Hf2Ge (I4/mcm, no. 140), at 300 K
functional: r2SCAN
remark: metallic, and in good metals electrons carry most of the heat; the lattice part leaves out scattering by electrons, so may be too high
electronic thermal conductivity κ_e at 300 K estimated using the Wiedemann-Franz law: 31 W/(m K)
lattice contribution to the thermal conductivity: 20 W/(m K)
lattice contribution to thermal conductivity in the isotopically pure limit: 22 W/(m K)
κ_L at 100 nm grain size: 10 W/(m K)
lattice component of thermal diffusivity: 9.8 mm²/s
C_V: 2.06 MJ/(m³ K)
heat-capacity-weighted anharmonic linewidth-to-frequency ratio in percent: 0.31

BaTi5O11 (P21/c, no. 14), titanium vacancy (V_Ti), site 4e at 0.49 0.17 0.07, in the growth that favours it most
functional: r²SCAN with HSE06 band edges
formation energy with the Fermi level at midgap: 3.33 eV

Mg2ZnSn (P4/mmm, no. 123)
functional: r2SCAN
ε_2^inter(3 eV): 12
ε_2^inter(5 eV): 2.2

WGe2 (I4/mmm, no. 139)
functional: r2SCAN
color coordinate L*: 80
color coordinate a*: 1
b* (CIELAB color): -2
C* (CIELAB color): 2

SrHfSi3O9 (P-6c2, no. 188), oxygen vacancy (V_O), site 6k at 0.42 0.29 0.25, in the growth that favours it most
functional: r²SCAN with HSE06 band edges
remark: further charges may be stable
formation energy in the +2 charge state with the Fermi level at the valence band maximum: -4.01 eV
formation energy in the +1 charge state with the Fermi level at the valence band maximum: -0.96 eV
formation energy in the 0 charge state with the Fermi level at the valence band maximum: 1.18 eV

non-crystalline lanthanum-hafnium-oxygen (18.2 at.% La, 18.2 at.% Hf and 63.6 at.% O), nitrogen incorporated on the oxygen site (N_O), mean over sites
functional: HSE06
remark: this method missed its lab check; a learned potential made the glass
vertical defect level above E_v, charge state 0 to +1: 0.32 eV
E_c − E_vert(0→+1): 5.02 eV
vertical defect level above E_v, charge state 0 to -1: 3.46 eV
E_c − E_vert(0→-1): 1.88 eV
vertical defect level above E_v, charge state -1 to 0: 0.92 eV
E_c − E_vert(-1→0): 4.41 eV

RhTh3Te2 (C2/m, no. 12)
functional: r²SCAN+rVV10
magnetization M: 0.0 μ_B/atom

C30H40CoN6 (P-1, no. 2)
functional: r²SCAN+rVV10
spacing between the uppermost valence band and the next one of like spin: 0.09 eV
ΔE to VB top of opposite spin: 0.34 eV